First-principles data

InO3Sc in #8 was studied in LDA, where its volume of the unit cell equals 243.6 Å³, its number of atoms in the cell equals 20 and its volume per atom equals 12.18 Å³.
Within r2SCAN+rVV10, C26H24Br2CoN4O8 in #2 is found to have a unit cell volume (Z = 1) of 670.1 Å³ and a volume per atom of 10.31 Å³.
Within SevenNet-0 (machine-learned potential), Al3CuRu in #107 is found to have a cell volume (Z = 2) of 140.3 Å³ and a volume per atom of 14.03 Å³.
θ-Al2Cu was studied in r2SCAN+rVV10, where its unit cell volume equals 171.7 Å³ and its number of formula units Z equals 4.
Within PET-OMat-S (machine-learned potential), Ag5AuZn6 in #65 is found to have a unit cell volume (Z = 2) of 387.7 Å³.
Within HSE06+D3, CuI2Tl in #140 is found to have a unit cell volume (Z = 4) of 470.6 Å³.
Within r²SCAN, Ag4InSm in #186 is found to have a unit cell volume (Z = 2) of 244.7 Å³.
Within TM, La2PSb in #123 is found to have a unit cell volume of 122.9 Å³ and a number of atoms in the cell of 4.
Y3Sb2Te in P-3m1 was studied in PET-OMat-S (machine-learned potential), where its volume of the conventional unit cell equals 178.8 Å³ and its number of formula units Z equals 1.
Within PET-OMat-S (machine-learned potential), Ni2VSi3 in P-4m2 is found to have a unit-cell volume of 81.14 Å³, a number of atoms in the cell of 6 and a volume per atom of 13.52 Å³.
Within r²SCAN, Ga3O6Y in #15 is found to have a unit-cell volume of 460.8 Å³ and a number of formula units Z of 4.
Within r2SCAN+U, BaCu8O24Sr15 in #5 is found to have a unit cell volume of 1407 Å³ and a number of formula units Z of 2.
Within PBEsol, KNaZnO2 in C2/m is found to have a unit cell volume of 302.2 Å³, a number of atoms in the cell of 20 and a volume per atom of 15.11 Å³.
Within r²SCAN, IrNiVW in #47 is found to have a unit cell volume (4 atoms) of 53.20 Å³ and a volume per atom of 13.30 Å³.
Within PBEsol, CuGaO2 in #156 is found to have a conventional cell volume of 47.56 Å³, a number of formula units Z of 1 and a volume per atom of 11.89 Å³.
B2 AgMg in #221 was studied in r²SCAN, where its cell volume V (2 atoms) equals 35.92 Å³.